Simulation summary

1. tetragonal CaMnPF (space group P4/nmm): HSE06 with independent particles, at long wavelengths static-limit birefringence Δn(0) at the HSE06 independent-particle level 0.302, zero-frequency refractive index n(0) from HSE06 bands in the IPA 2.56